Calculated properties

Q: What does DFT (r2SCAN) give for Ba2Ca2Ni13 (R-3m, rhombohedral)?
A: The unit cell volume (hexagonal axes) is 998.6 Å³, the number of formula units Z is 3 and the volume per atom is 19.58 Å³.

Task: estimate the r2SCAN+rVV10 result for PbLa2Se4 (I-42d, tetragonal).
Answer: unit cell volume (28 atoms) 757.4 Å³ and volume per atom 27.05 Å³

Q: What does DFT (r2SCAN) give for Ta3Ru5 (Pbam, orthorhombic)?
A: The unit cell volume (Z = 2) is 243.5 Å³ and the volume per atom is 15.22 Å³.

Task: estimate the MACE-MPA-0+D3(BJ) (machine-learned potential) result for InAl5Sb6 (P31m).
Answer: unit cell volume 357.3 Å³ and number of atoms in the cell 12